{"compound": "Ti2Sr2BaO7", "space_group": "I4/mmm, #139", "method": "Boltzmann equation in r²SCAN", "mean relative phonon linewidth at 300 K (BTE, r2SCAN) [%]": 12.49}